{"formula": "Ca2Rh3Sb", "sg": "R-3m, #166", "xc": "DFT (r2SCAN)", "optical absorption per unit volume of a small spherical particle in water between 400 and 700 nm [μm²/μm³]": 24, "optical absorption per unit volume of a small spherical particle in water between 700 and 1350 nm [μm²/μm³]": 4.6}